DFT results

r²SCAN+U gives SrFeAlO₄ (I4̄, tetragonal) a phonon contribution to the entropy (T = 50 K) of 18.9 J/(mol K), a phonon contribution to the entropy (T = 100 K) of 48.3 J/(mol K), a phonon contribution to the entropy (T = 200 K) of 105.7 J/(mol K), a phonon contribution to the entropy (T = 298 K) of 152.6 J/(mol K), a phonon contribution to the entropy (T = 600 K) of 255.5 J/(mol K) and a phonon contribution to the entropy (T = 1000 K) of 339.5 J/(mol K).
r²SCAN+rVV10 predicts that Ba2Mg2P3 (C2/m) has a phonon contribution to the entropy (T = 50 K) of 23.8 J/(mol K), a phonon contribution to the entropy (T = 100 K) of 74.2 J/(mol K), a phonon contribution to the entropy (T = 200 K) of 161.0 J/(mol K), a phonon contribution to the entropy (T = 298 K) of 222.6 J/(mol K), a phonon contribution to the entropy (T = 600 K) of 339.5 J/(mol K) and a phonon contribution to the entropy (T = 1000 K) of 427.7 J/(mol K).
r2SCAN meta-GGA predicts that MgAs₂O₄ (P4₂/mbc, tetragonal) has a phonon contribution to the entropy (T = 50 K) of 9.8 J/(mol K), a phonon contribution to the entropy (T = 100 K) of 34.3 J/(mol K), a phonon contribution to the entropy (T = 200 K) of 88.9 J/(mol K), a phonon contribution to the entropy (T = 298 K) of 135.8 J/(mol K), a phonon contribution to the entropy (T = 600 K) of 239.4 J/(mol K) and a phonon contribution to the entropy (T = 1000 K) of 324.1 J/(mol K).
r²SCAN+U gives Ba₂HfMoO₆ (I4/mmm, tetragonal) a phonon contribution to the entropy (T = 50 K) of 18 J/(mol K), a phonon contribution to the entropy (T = 100 K) of 68 J/(mol K), a phonon contribution to the entropy (T = 200 K) of 164 J/(mol K), a phonon contribution to the entropy (T = 298 K) of 240 J/(mol K), a phonon contribution to the entropy (T = 600 K) of 396 J/(mol K) and a phonon contribution to the entropy (T = 1000 K) of 519 J/(mol K).
r2SCAN meta-GGA gives NH4B3O5 (C2/c) a phonon contribution to the entropy (T = 50 K) of 4 J/(mol K), a phonon contribution to the entropy (T = 100 K) of 21 J/(mol K), a phonon contribution to the entropy (T = 200 K) of 68 J/(mol K), a phonon contribution to the entropy (T = 298 K) of 113 J/(mol K), a phonon contribution to the entropy (T = 600 K) of 238 J/(mol K) and a phonon contribution to the entropy (T = 1000 K) of 361 J/(mol K).
r2SCAN meta-GGA gives monoclinic yttrium niobate (YNbO4) a phonon contribution to the entropy (T = 50 K) of 5.4 J/(mol K), a phonon contribution to the entropy (T = 100 K) of 25.2 J/(mol K), a phonon contribution to the entropy (T = 200 K) of 72.0 J/(mol K), a phonon contribution to the entropy (T = 298 K) of 112.8 J/(mol K), a phonon contribution to the entropy (T = 600 K) of 201.6 J/(mol K) and a phonon contribution to the entropy (T = 1000 K) of 274.2 J/(mol K).
r²SCAN+rVV10 gives LiTcO₄·3H₂O (P6₃mc, hexagonal) a phonon contribution to the entropy (T = 50 K) of 20 J/(mol K), a phonon contribution to the entropy (T = 100 K) of 66 J/(mol K), a phonon contribution to the entropy (T = 200 K) of 159 J/(mol K), a phonon contribution to the entropy (T = 298 K) of 237 J/(mol K), a phonon contribution to the entropy (T = 600 K) of 412 J/(mol K) and a phonon contribution to the entropy (T = 1000 K) of 562 J/(mol K).
r2SCAN meta-GGA gives berlinite (aluminium phosphate) (AlPO4) a phonon contribution to the entropy (T = 50 K) of 7.2 J/(mol K), a phonon contribution to the entropy (T = 100 K) of 24.0 J/(mol K), a phonon contribution to the entropy (T = 200 K) of 58.2 J/(mol K), a phonon contribution to the entropy (T = 298 K) of 89.4 J/(mol K), a phonon contribution to the entropy (T = 600 K) of 165.6 J/(mol K) and a phonon contribution to the entropy (T = 1000 K) of 233.4 J/(mol K). In the lab, it shows a standard entropy of 91 J/(mol K) (hexagonal, 298.15 K).
r2SCAN meta-GGA gives orthorhombic perovskite rubidium niobate (RbNbO3) a phonon contribution to the entropy (T = 50 K) of 6.5 J/(mol K), a phonon contribution to the entropy (T = 100 K) of 27.5 J/(mol K), a phonon contribution to the entropy (T = 200 K) of 72.0 J/(mol K), a phonon contribution to the entropy (T = 298 K) of 108.5 J/(mol K), a phonon contribution to the entropy (T = 600 K) of 185.0 J/(mol K) and a phonon contribution to the entropy (T = 1000 K) of 246.0 J/(mol K).
r²SCAN+rVV10 predicts that CsCeS2 (R-3m) has a phonon contribution to the entropy (T = 50 K) of 24.4 J/(mol K), a phonon contribution to the entropy (T = 100 K) of 62.4 J/(mol K), a phonon contribution to the entropy (T = 200 K) of 118.8 J/(mol K), a phonon contribution to the entropy (T = 298 K) of 156.0 J/(mol K), a phonon contribution to the entropy (T = 600 K) of 224.0 J/(mol K) and a phonon contribution to the entropy (T = 1000 K) of 274.4 J/(mol K).
r2SCAN meta-GGA gives Ti₂Sn (P6₃/mmc, hexagonal) a phonon contribution to the entropy (T = 50 K) of 6.9 J/(mol K), a phonon contribution to the entropy (T = 100 K) of 27.0 J/(mol K), a phonon contribution to the entropy (T = 200 K) of 65.1 J/(mol K), a phonon contribution to the entropy (T = 298 K) of 91.8 J/(mol K), a phonon contribution to the entropy (T = 600 K) of 142.2 J/(mol K) and a phonon contribution to the entropy (T = 1000 K) of 180.0 J/(mol K).
r²SCAN+U predicts that Mg₂Ni₂Ta₂O₉ (P3̄c1, trigonal) has a phonon contribution to the entropy (T = 50 K) of 12 J/(mol K), a phonon contribution to the entropy (T = 100 K) of 54 J/(mol K), a phonon contribution to the entropy (T = 200 K) of 164 J/(mol K), a phonon contribution to the entropy (T = 298 K) of 264 J/(mol K), a phonon contribution to the entropy (T = 600 K) of 486 J/(mol K) and a phonon contribution to the entropy (T = 1000 K) of 668 J/(mol K).
r2SCAN meta-GGA gives Mg2PdO4 (Cmmm) a phonon contribution to the entropy (T = 50 K) of 2.8 J/(mol K), a phonon contribution to the entropy (T = 100 K) of 16.1 J/(mol K), a phonon contribution to the entropy (T = 200 K) of 59.5 J/(mol K), a phonon contribution to the entropy (T = 298 K) of 103.6 J/(mol K), a phonon contribution to the entropy (T = 600 K) of 206.5 J/(mol K) and a phonon contribution to the entropy (T = 1000 K) of 291.2 J/(mol K).
r2SCAN meta-GGA predicts that Sr5CaO6 (C2/m) has a phonon contribution to the entropy (T = 50 K) of 19 J/(mol K), a phonon contribution to the entropy (T = 100 K) of 83 J/(mol K), a phonon contribution to the entropy (T = 200 K) of 215 J/(mol K), a phonon contribution to the entropy (T = 298 K) of 316 J/(mol K), a phonon contribution to the entropy (T = 600 K) of 511 J/(mol K) and a phonon contribution to the entropy (T = 1000 K) of 661 J/(mol K).
r²SCAN+rVV10 predicts that CuHg2GaSe4 (I-42m) has a phonon contribution to the entropy (T = 50 K) of 74.4 J/(mol K), a phonon contribution to the entropy (T = 100 K) of 155.2 J/(mol K), a phonon contribution to the entropy (T = 200 K) of 271.2 J/(mol K), a phonon contribution to the entropy (T = 298 K) of 346.4 J/(mol K), a phonon contribution to the entropy (T = 600 K) of 482.4 J/(mol K) and a phonon contribution to the entropy (T = 1000 K) of 584.0 J/(mol K).
r2SCAN meta-GGA gives CaMn₂Bi₂ (P2₁/m, monoclinic) a phonon contribution to the entropy (T = 50 K) of 41.5 J/(mol K), a phonon contribution to the entropy (T = 100 K) of 97.5 J/(mol K), a phonon contribution to the entropy (T = 200 K) of 173.5 J/(mol K), a phonon contribution to the entropy (T = 298 K) of 221.0 J/(mol K), a phonon contribution to the entropy (T = 600 K) of 307.0 J/(mol K) and a phonon contribution to the entropy (T = 1000 K) of 370.0 J/(mol K).